Computed values

Within r2SCAN, Al12Ba7NaKO24Te [Pm] is found to have a cell volume V of 899.3 Å³ and a number of formula units Z of 1. Within PET-OMAD-S (machine-learned potential), NbVO5 [Cc] is found to have a cell volume V of 313.0 Å³, a number of atoms in the cell of 28 and a volume per atom of 11.18 Å³. C15 Pt2Na [Fd-3m] was studied in PET-OMat-S (machine-learned potential), where its cell volume V equals 435.5 Å³ and its number of formula units Z equals 8. AuHf2MgNaB5 [P-3m1] was studied in r2SCAN, where its cell volume V (Z = 2) equals 252.8 Å³. brannerite-type CdV2O6 [C2/m] was studied in optB88-vdW, where its cell volume V (Z = 2) equals 216.1 Å³ and its volume per atom equals 12.01 Å³. Within MS2, CdHgSBr [Cmmm] is found to have a cell volume V (Z = 8) of 877.8 Å³. FeSc3O6 [P-6m2] was studied in r²SCAN+U, where its cell volume V (10 atoms) equals 118.5 Å³. Y3Ga2SnGe [Cm] was studied in HSE06, where its cell volume V equals 327.7 Å³ and its number of atoms in the cell equals 14. Na2SiS3 [Cmc21] was studied in r²SCAN+rVV10, where its cell volume V equals 563.3 Å³, its number of formula units Z equals 4 and its volume per atom equals 23.47 Å³. Within MACE-MPA-0 (machine-learned potential), Pt2NiI9 [P321] is found to have a cell volume V of 404.2 Å³ and a number of formula units Z of 1. Hf2CAs [P63/mmc] was studied in PBEsol, where its cell volume V (Z = 2) equals 123.5 Å³. Within r2SCAN, Al4Mn3Si2 [C2] is found to have a cell volume V of 466.2 Å³ and a number of formula units Z of 4. C14H8ClNO2 [P212121] was studied in HSE06+D3(BJ) (remark: doubtful: the cell isn't fully relaxed), where its cell volume V equals 1105 Å³ and its number of formula units Z equals 4. Tl2Co8La3 [P-3m1] was studied in r2SCAN, where its cell volume V equals 252.3 Å³ and its number of formula units Z equals 1. Within r2SCAN, NiIrTa [P63/mmc] is found to have a cell volume V of 83.69 Å³ and a number of atoms in the cell of 6. Within r2SCAN, Rb3Tl3SnO8 [R-3m] is found to have a cell volume V (hexagonal axes) of 782.1 Å³ and a number of formula units Z of 3.